* LiAm2O3 (space group #71): r2SCAN meta-GGA energy above the hull (EAH) 4 meV per atom, cohesive energy Ec 5.22 eV/atom, density of states at the Fermi level 0.67 per eV per atom, unenhanced Sommerfeld coefficient γ 9.48 mJ/(mol K²), calculated density 11.18 g/cc, ΔEf with SOC -2.796 eV/atom